Calculated properties

| formula | symmetry | theory | calculated energy gap including spin-orbit interaction [eV] |
|---|---|---|---|
| AlSnP14 | Pnma | HSE06 | 0.00 |